Calculations on Na$_{2}$ZrO$_{3}$ (sodium metazirconate) (C2/m) with r²SCAN yield a self-trapping energy E$_{ST}$ for electrons of 0.62 eV, a depth of the electron polaron state below the conduction band minimum of 1.99 eV and an E$_{CBM}$ − E$_{level}$ for an electron self-trapped on zirconium of 1.99 eV.